Calculated properties

When B6N5P in P-6m2 is calculated with r2SCAN+D3(BJ), the cell volume V (12 atoms) is 122.6 Å³. We ran r²SCAN on GaCu5O4 in P1 and found that its volume of the conventional unit cell (Z = 8) is 880.0 Å³. We ran r2SCAN+rVV10 on AlAgP2Se6 in C2 and found that its unit cell volume is 471.2 Å³, its number of formula units Z is 2 and its volume per atom is 23.56 Å³. When FeNi5 in Cmmm is calculated with GGA-PBEsol, the unit cell volume is 126.1 Å³ and the number of formula units Z is 2.